- C1 Mg1 Ti2 [P6_3/mmc]: DFT (PBEsol) conventional cell volume (Z = 2) 121.2 Å³